Computed values

r2SCAN gives Zr₆P₂S in C2/m an elastic constant (C44) of 82.7 GPa, an elastic constant (C55) of 73.4 GPa, an elastic constant (C66) of 100 GPa, an elastic constant (C15) of 9.9 GPa, an elastic constant (C25) of -3.2 GPa and an elastic constant (C35) of -12.2 GPa.
r2SCAN predicts that RhTa₄ in I4/m has an elastic constant (C11) of 320 GPa, an elastic constant (C12) of 181 GPa, an elastic constant (C13) of 174 GPa, an elastic constant (C33) of 320 GPa, an elastic constant (C44) of 70.8 GPa and an elastic constant (C66) of 87.4 GPa.
r2SCAN gives RhSc₃C₄ in C2/m an elastic constant (C44) of 124 GPa, an elastic constant (C55) of 123 GPa, an elastic constant (C66) of 127 GPa, an elastic constant (C15) of -22.0 GPa, an elastic constant (C25) of -19.1 GPa and an elastic constant (C35) of -24.6 GPa.
r2SCAN gives MgNa₂SiO₄ in Pna2₁ an elastic constant (C44) of 56.9 GPa, an elastic constant (C55) of 54.2 GPa and an elastic constant (C66) of 24.0 GPa.
r2SCAN predicts that Zr₂BN in Cmcm has an elastic constant (C11) of 378 GPa, an elastic constant (C12) of 159 GPa, an elastic constant (C13) of 108 GPa, an elastic constant (C22) of 299 GPa, an elastic constant (C23) of 134 GPa and an elastic constant (C33) of 421 GPa.
r2SCAN+rVV10 predicts that SnAl₂OCl₆ in P2₁/c has an elastic constant (C11) of 26.1 GPa, an elastic constant (C12) of 8.2 GPa, an elastic constant (C13) of 9.3 GPa, an elastic constant (C22) of 17.6 GPa, an elastic constant (C23) of 5.3 GPa and an elastic constant (C33) of 26.5 GPa.
r2SCAN predicts that Pt₆Pd₅Mn in Immm has an elastic constant (C11) of 277 GPa, an elastic constant (C12) of 179 GPa, an elastic constant (C13) of 204 GPa, an elastic constant (C22) of 273 GPa, an elastic constant (C23) of 180 GPa and an elastic constant (C33) of 281 GPa.
r2SCAN predicts that Au₃Sr₂Ge in Pmm2 has an elastic constant (C44) of 20.1 GPa, an elastic constant (C55) of 25.5 GPa and an elastic constant (C66) of 23.9 GPa.
r2SCAN predicts that AlIrRhSc in F4̄3m has an elastic constant (C11) of 341 GPa, an elastic constant (C12) of 123 GPa and an elastic constant (C44) of 104 GPa.
r2SCAN predicts that Bi₂Co₂NbSc in Pmn2₁ has an elastic constant (C11) of 211 GPa, an elastic constant (C12) of 98.0 GPa, an elastic constant (C13) of 66.1 GPa, an elastic constant (C22) of 209 GPa, an elastic constant (C23) of 68.0 GPa and an elastic constant (C33) of 243 GPa.
r2SCAN gives Ir₂RhScB in P4/mmm an elastic constant (C11) of 498 GPa, an elastic constant (C12) of 131 GPa, an elastic constant (C13) of 121 GPa, an elastic constant (C33) of 444 GPa, an elastic constant (C44) of 89.1 GPa and an elastic constant (C66) of 107 GPa.
r2SCAN gives Tm(SeO3)F in P21/c an elastic constant (C46) of -3.1 GPa.
r2SCAN+U gives Y2NiFeO6 in P21/c an elastic constant (C46) of 3.0 GPa.
r2SCAN gives Cu₂GdO₄ in C2/c an elastic constant (C46) of -6.3 GPa.
r2SCAN predicts that Sr4AlGe3 in Pmm2 has an elastic constant (C44) of 26.4 GPa, an elastic constant (C55) of 27.7 GPa and an elastic constant (C66) of 40.0 GPa.
r2SCAN gives PdNi₃Ti₂HfAs₄ in Pm an elastic constant (C44) of 76.3 GPa, an elastic constant (C55) of 65.1 GPa, an elastic constant (C66) of 76.7 GPa, an elastic constant (C15) of 4.2 GPa, an elastic constant (C25) of 3.8 GPa and an elastic constant (C35) of 4.0 GPa.